Simulation summary

## HgGaSSe [P6₃mc, #186]
r2SCAN+D3(BJ) results
theoretical density: 6.697 g/cm³
average nearest-neighbor distance: 2.483 angstrom
unit-cell edge length a: 3.516 angstrom
cell length c: 17.66 angstrom
mean distance d_avg of the 4 nearest atoms from the Hg site: 2.743 angstrom